Computed values

[BSE on r2SCAN] Cu2ZnGeTe2S2 (space group C2): linear dichroism of the S K edge = 0.37 Mb, depth of the S K edge's first peak under the conduction band by the Bethe-Salpeter equation = 0.1 eV